Calculated properties

r²SCAN run on CsNi₂Si₂ [I4/mmm] finished: cell volume = 222.4 Å³, number of atoms in the cell = 10
vdW-DF run on BN [P-6m2] finished: cell volume (Z = 2) = 38.01 Å³
Tersoff (force field) run on ordered Si₀.₅Ge₀.₅ [Pmma] finished: cell volume = 85.10 Å³, number of atoms in the cell = 4, volume per atom = 21.27 Å³
PBEsol run on Ge₂BiSb₃Te₈ [Cm] finished: cell volume = 893.2 Å³, number of formula units Z = 2, volume per atom = 31.90 Å³
r²SCAN+rVV10 run on Eu(PF₆)Cl [P4/nmm] finished: cell volume (18 atoms) = 254.2 Å³
r²SCAN run on MgFeAl₅ [P4/mmm] finished: cell volume = 113.4 Å³, number of formula units Z = 1
PBEsol run on 24R-ZnS [R3m] finished: cell volume (hexagonal axes, 48 atoms) = 917.8 Å³
rigid-ion Morse (force field) run on ordered Zr₀.₂₅Ti₀.₇₅O₂ [P2/m] finished: cell volume = 132.6 Å³, number of atoms in the cell = 12